DFT results

C$_{7}$H$_{8}$BNO$_{2}$ in P2$_{1}$2$_{1}$2$_{1}$, orthorhombic
functional: r2SCAN+rVV10
V$_{zz}$ at the B nucleus: -1.19 ×10²¹ V/m²
boron electric field gradient (EFG) asymmetry parameter: 0.72
magnitude of e²qQ/h at the B site: 1.17 MHz
position of the highest-frequency peak in the boron NQR spectrum: 0.634 MHz
V$_{zz}$ at the N nucleus: -4.41 ×10²¹ V/m²
nitrogen electric field gradient (EFG) asymmetry parameter: 0.03

LaPoBr in Pnma
functional: r2SCAN+rVV10
V$_{zz}$ at the Br nucleus: 7.92 ×10²¹ V/m²
bromine electric field gradient (EFG) asymmetry parameter: 0.23
magnitude of e²qQ/h at the Br site: 59.1 MHz
position of the highest-frequency peak in the bromine NQR spectrum: 29.8 MHz

RhY$_{6}$P$_{2}$S$_{3}$ in C2/m, monoclinic
functional: r²SCAN
V$_{zz}$ at the Rh nucleus: 5.34 ×10²¹ V/m²
rhodium electric field gradient (EFG) asymmetry parameter: 0.51
V$_{zz}$ at the P nucleus: 0.72 ×10²¹ V/m²
phosphorus electric field gradient (EFG) asymmetry parameter: 0.03

Ir$_{2}$W in Cmcm, orthorhombic
functional: r²SCAN
V$_{zz}$ at the W nucleus: -5.46 ×10²¹ V/m²

anatase-type tin dioxide
functional: r²SCAN
V$_{zz}$ at the Sn nucleus: -2.06 ×10²¹ V/m²
tin electric field gradient (EFG) asymmetry parameter: 0.00
V$_{zz}$ at the O nucleus: -9.65 ×10²¹ V/m²
oxygen electric field gradient (EFG) asymmetry parameter: 0.37
magnitude of e²qQ/h at the O site: 5.97 MHz
position of the highest-frequency peak in the oxygen NQR spectrum: 1.75 MHz

TlAg2InSe4 in I-4
functional: r2SCAN+rVV10
V$_{zz}$ at the Tl nucleus: -1.22 ×10²¹ V/m²
thallium electric field gradient (EFG) asymmetry parameter: 0.00
indium electric field gradient (EFG) asymmetry parameter: 0.00

Ga$_{6}$CuCa in P4/mmm, tetragonal
functional: r²SCAN
V$_{zz}$ at the Ca nucleus: 0.72 ×10²¹ V/m²
calcium electric field gradient (EFG) asymmetry parameter: 0.00
magnitude of e²qQ/h at the Ca site: 0.706 MHz
position of the highest-frequency peak in the calcium NQR spectrum: 0.151 MHz
V$_{zz}$ at the Cu nucleus: 1.10 ×10²¹ V/m²
copper electric field gradient (EFG) asymmetry parameter: 0.00

Co$_{6}$Ti$_{5}$Sc in Immm, orthorhombic
functional: r²SCAN
V$_{zz}$ at the Sc nucleus: -0.15 ×10²¹ V/m²
scandium electric field gradient (EFG) asymmetry parameter: 0.97
magnitude of e²qQ/h at the Sc site: 0.774 MHz
position of the highest-frequency peak in the scandium NQR spectrum: 0.149 MHz

PaO$_{2}$Cl in Cmcm, orthorhombic
functional: r2SCAN+rVV10
V$_{zz}$ at the Pa nucleus: 36.8 ×10²¹ V/m²
protactinium electric field gradient (EFG) asymmetry parameter: 0.03
V$_{zz}$ at the Cl nucleus: -4.73 ×10²¹ V/m²
chlorine electric field gradient (EFG) asymmetry parameter: 0.53
magnitude of e²qQ/h at the Cl site: 9.35 MHz
position of the highest-frequency peak in the chlorine NQR spectrum: 4.89 MHz

strontium zinc oxysulfide in Cmc2$_{1}$, orthorhombic
functional: r²SCAN
V$_{zz}$ at the Sr nucleus: 7.16 ×10²¹ V/m²
strontium electric field gradient (EFG) asymmetry parameter: 0.60
magnitude of e²qQ/h at the Sr site: 52.8 MHz
position of the highest-frequency peak in the strontium NQR spectrum: 8.54 MHz
V$_{zz}$ at the Zn nucleus: -5.92 ×10²¹ V/m²
zinc electric field gradient (EFG) asymmetry parameter: 0.37

SnCu$_{2}$AgTe$_{4}$ in I-42m, tetragonal
functional: r2SCAN+rVV10
V$_{zz}$ at the Sn nucleus: -1.59 ×10²¹ V/m²
tin electric field gradient (EFG) asymmetry parameter: 0.00
V$_{zz}$ at the Te nucleus: 37.1 ×10²¹ V/m²
tellurium electric field gradient (EFG) asymmetry parameter: 0.04

WNi4Cu in C2/m
functional: r²SCAN
V$_{zz}$ at the W nucleus: -9.53 ×10²¹ V/m²
tungsten electric field gradient (EFG) asymmetry parameter: 0.90
V$_{zz}$ at the Cu nucleus: 2.91 ×10²¹ V/m²
copper electric field gradient (EFG) asymmetry parameter: 0.43
magnitude of e²qQ/h at the Cu site: 15.5 MHz
position of the highest-frequency peak in the copper NQR spectrum: 7.97 MHz

AgBa$_{8}$As$_{5}$ in I-4, tetragonal
functional: r2SCAN+rVV10
V$_{zz}$ at the Ag nucleus: -0.117 ×10²¹ V/m²
silver electric field gradient (EFG) asymmetry parameter: 0.00

niobium dioxyfluoride in Ima2, orthorhombic
functional: r²SCAN
V$_{zz}$ at the Nb nucleus: -14.6 ×10²¹ V/m²
niobium electric field gradient (EFG) asymmetry parameter: 0.18
magnitude of e²qQ/h at the Nb site: 113 MHz
position of the highest-frequency peak in the niobium NQR spectrum: 18.8 MHz
V$_{zz}$ at the F nucleus: 9.77 ×10²¹ V/m²
fluorine electric field gradient (EFG) asymmetry parameter: 0.27

Ga$_{3}$Mo$_{2}$Ta$_{4}$C$_{3}$ in C2/c, monoclinic
functional: r²SCAN
V$_{zz}$ at the Mo nucleus: -1.29 ×10²¹ V/m²
molybdenum electric field gradient (EFG) asymmetry parameter: 0.74
magnitude of e²qQ/h at the Mo site: 0.684 MHz
position of the highest-frequency peak in the molybdenum NQR spectrum: 0.189 MHz

Rb4OSe in Fddd
functional: r2SCAN+rVV10
V$_{zz}$ at the Rb nucleus: -5.35 ×10²¹ V/m²
rubidium electric field gradient (EFG) asymmetry parameter: 0.35
magnitude of e²qQ/h at the Rb site: 17.3 MHz
position of the highest-frequency peak in the rubidium NQR spectrum: 8.81 MHz
V$_{zz}$ at the O nucleus: 3.61 ×10²¹ V/m²
oxygen electric field gradient (EFG) asymmetry parameter: 0.46